We ran r²SCAN on Al3Fe4Mn3V2 in P-3m1, #164 and found that its cell volume V is 140.3 Å³ and its number of formula units Z is 1.
When YSc5C4 in C2/m is calculated with r²SCAN, the cell volume V (20 atoms) is 349.4 Å³.
We ran PBEsol on Al6AsP3Sb2 in C2, #5 and found that its cell volume V (24 atoms) is 565.2 Å³ and its volume per atom is 23.55 Å³.
We ran PBEsol on Sn6SSe4Te in P3m1, #156 and found that its cell volume V is 318.5 Å³ and its number of formula units Z is 1.